Formula & Symmetry & Theory & Formation energy [eV per atom] & experimental value \\
\hline
niobium cobalt arsenide (NbCoAs₂) & Pnma, orthorhombic & r2SCAN+rVV10 & -0.3 & - \\
nickel silicide (Ni₃₁Si₁₂) & P321, trigonal & optB88-vdW & -0.4 & formation enthalpy -1850 kJ/mol \\
silver nickel fluoride (AgNiF₆) & R-3, rhombohedral & r2SCAN+U & -1.5 & - \\
BaGa2Sn3 & P6/mmm & r2SCAN meta-GGA & -0.2 & - \\